First-principles data

ScY2P (R-3m)
functional: N12
unit cell volume (hexagonal axes): 314.6 Å³
number of formula units Z: 3

Mn8Ge (I4/mmm)
functional: r2SCAN meta-GGA
unit cell volume (18 atoms): 195.0 Å³
volume per atom: 10.83 Å³

NbW3S8 (P-6m2)
functional: rev-vdW-DF2
unit-cell volume: 219.3 Å³
number of atoms in the cell: 12

Pb3Sn2S2Te3 (Cm)
functional: PET-OMAD-S (machine-learned potential)
unit cell volume (20 atoms): 585.7 Å³
volume per atom: 29.28 Å³

TaW4Nb (Cmm2)
functional: MACE-MPA-0 (machine-learned potential)
volume of the conventional unit cell (12 atoms): 201.1 Å³

Ca2NH (P-3m1)
functional: PET-OMAD-S (machine-learned potential)
cell volume: 62.84 Å³
number of atoms in the cell: 4

D022 VNi3
functional: SG4
cell volume: 86.44 Å³
number of atoms in the cell: 8
volume per atom: 10.81 Å³

TiNbAu (P4/nmm)
functional: HSE06 hybrid DFT
volume of the conventional unit cell: 102.8 Å³
number of formula units Z: 2

Nb3SnS8 (Imm2)
functional: r2SCAN+D3(BJ)-ATM
unit cell volume (Z = 2): 496.0 Å³

WMo3 (P4/mmm)
functional: DFT (PBE)
unit cell volume: 63.55 Å³
number of formula units Z: 1

Sr2PdO4 (Pbam)
functional: r2SCAN+D3(BJ)-ATM
conventional cell volume (Z = 2): 196.8 Å³

wurtzite MgTe (P6_3mc)
functional: r2SCAN+rVV10
unit cell volume: 133.5 Å³
number of atoms in the cell: 4

Li2Sr2Zn15 (R-3m)
functional: r2SCAN meta-GGA
unit cell volume (hexagonal axes): 949.6 Å³
number of atoms in the cell: 57

Au2Sn3Pb (P-4m2)
functional: r2SCAN meta-GGA
cell volume: 156.3 Å³
number of formula units Z: 1
volume per atom: 26.05 Å³

K4P2O7 (P6_3/mmc)
functional: r2SCAN meta-GGA
cell volume: 451.1 Å³
number of formula units Z: 2

Rb2Hg3I8 (Cm)
functional: r2SCAN+rVV10
unit cell volume: 1123 Å³
number of formula units Z: 2
volume per atom: 43.21 Å³